First-principles data

At the r²SCAN level, HfCu2Au2 (space group R-3m) shows an electric field gradient asymmetry η at the hafnium nucleus of 0.00, a principal component of the electric field gradient at the copper site of -0.47 ×10²¹ V/m² and an electric field gradient asymmetry η at the copper nucleus of 0.00.
At the r²SCAN level, Y2Pd4Ga3 (space group Cmce) shows a Re(ε) at 633 nm of -5.6 and an Im(ε) at 633 nm of 16.